Formula	Space group	System	Method	Result
monoclinic potassium bismuth tin sulfide (K2Bi2SnS6)	C2/m, monoclinic	-	r2SCAN+rVV10 shifted to the HSE06 gap	calculated onset energy in excess of the band gap Eg 0.40 eV; optical absorption edge at 10 μm⁻¹ (direct transitions only) 3.28 eV; absorption coefficient at 589 nm from direct transitions 0.00 per μm; photovoltaic efficiency limit of a 0.5 μm film from direct optical transitions 10.9 %
monoclinic iridium indium hydride (IrInH6)	C2, monoclinic	-	HSE06	calculated minimum direct band gap 4.65 eV; calculated Eg^SOC 3.36 eV; calculated spin-orbit-corrected direct band-gap energy 4.47 eV
tetragonal molybdenum antimonide (Mo5Sb4)	I4/m, tetragonal	-	r²SCAN	absorption cross section per unit volume of a small sphere in water from 400 to 700 nm 9.5 μm²/μm³; absorption cross section per unit volume of a small sphere in water from 700 to 1350 nm 4.7 μm²/μm³
In3AlN4	Cm	(001) surface, ending in half a plane of In over In and N, from the bulk band edges	HSE06	VBM depth below vacuum 5.15 eV